Compound	Symmetry	Functional	Result
PbGeBr4	No. 10	rVV10	volume of the conventional unit cell (Z = 1) 195.6 Å³
K3Tl2InO6	No. 12	r2SCAN+D3(BJ)-ATM	volume of the unit cell (24 atoms) 363.7 Å³; volume per atom 15.15 Å³
KHgCl3	No. 221	DFT-HSE06	volume of the conventional unit cell (Z = 1) 147.5 Å³
AlGaB2N4	No. 38	DFT-PBE	volume of the conventional unit cell 136.0 Å³; number of formula units Z 2
Rb2KTeH	P4/mmm	vdW-DF2	unit cell volume (Z = 1) 176.6 Å³; volume per atom 35.31 Å³
MgZn4O5	No. 186	DFT-PBEsol	conventional cell volume (20 atoms) 237.2 Å³; volume per atom 11.86 Å³
CsRbLi4Bi2	No. 25	DFT-PBEsol	unit-cell volume (8 atoms) 251.5 Å³; volume per atom 31.43 Å³
Hf2Ta3MoC6	No. 164	DFT-PBEsol	cell volume (12 atoms) 134.2 Å³
Pd8PtCu2	No. 12	DFT-r2SCAN	volume of the conventional unit cell 316.8 Å³; number of formula units Z 2
Sn3SiGe2	Imm2	PET-OMAD-S (machine-learned potential)	unit cell volume (12 atoms) 334.1 Å³; volume per atom 27.84 Å³
SrMg2H6	P4/mmm	DFT-HSE06	cell volume 114.3 Å³; number of formula units Z 1; volume per atom 12.70 Å³
Ni2AuIn2	P3m1	DFT-r2SCAN	volume of the conventional unit cell (5 atoms) 84.24 Å³